{"formula": "tolbachite (cupric chloride)", "sg": "C2/m, monoclinic", "xc": "r2SCAN+rVV10", "elastic stiffness C44 [GPa]": 5.9, "elastic stiffness C55 [GPa]": 7.1, "elastic stiffness C66 [GPa]": 12.9, "elastic stiffness C15 [GPa]": 1.9, "elastic stiffness C25 [GPa]": -1.3, "elastic stiffness C35 [GPa]": 0.8}